[r2SCAN] CrNa3S6Zr2 [No. 12]: states at the Fermi level per eV per atom of its element (Cr 3d) = 0.22, states at the Fermi level per eV per atom of its element (Zr 4d) = 1.17, states at the Fermi level per eV per atom of its element (S 3p) = 0.076